Calculated properties

According to r²SCAN with independent particles and HSE06's gap, at long wavelengths, ScSbTe (space group Pnma, orthorhombic) (gap: HSE06, wavelength: 589, thickness: 500) has a long-wavelength refractive index (IPA) of 5.031 and an IPA birefringence Δn(0) in the static limit of 1.326.